Computed values

DFT-r2SCAN predicts that cubic Al$_{12}$Si [Im$\bar{3}$] has a V/N of 16.6 Å^3/atom.